Simulation summary

At the ensemble Monte Carlo (on r2SCAN's valleys corrected by HSE06, with an input set by hand) level, Zn$_{4}$B$_{6}$O$_{13}$ in I$\bar{4}$3m, cubic (bands: hse06, direction: fastest, kelvin: 300, field: 300, length: 50, mass: 0.335, alpha: 0.47) (remark: with an input chosen by hand, still rising where the simulation ends) shows a peak electron drift velocity of 2.40 10⁷ cm/s.